Calculated properties

[mBEEF] RhNaSe2 in R3m, no. 160: conventional cell volume (hexagonal axes, 12 atoms) = 245.3 Å³
[r²SCAN] RhFe7 in Im-3m, no. 229: conventional cell volume = 194.4 Å³, number of atoms in the cell = 16, volume per atom = 12.15 Å³
[GGA-PBEsol] In5Al2As4P3 in R3m: conventional cell volume (hexagonal axes) = 1066 Å³, number of formula units Z = 3, volume per atom = 25.39 Å³
[PET-OMAD-S (machine-learned potential)] Al4PAs3 in Amm2, no. 38: conventional cell volume = 356.0 Å³, number of atoms in the cell = 16
[r2SCAN+rVV10] Au2SiS3 in Cc, no. 9: conventional cell volume = 501.4 Å³, number of atoms in the cell = 24
[r2SCAN+rVV10] NiS in Fm-3m, no. 225: conventional cell volume (8 atoms) = 110.9 Å³
[HSE] In5Ga in C2/m: conventional cell volume = 304.9 Å³, number of atoms in the cell = 12, volume per atom = 25.41 Å³
[GGA-PBEsol] GeSi2N4 in Pm: conventional cell volume = 155.1 Å³, number of atoms in the cell = 14